K2NaMnBr5 (space group Cmc21) / r2SCAN+U+rVV10 / unit cell volume 1069 Å³ / number of atoms in the cell 36 / volume per atom 29.70 Å³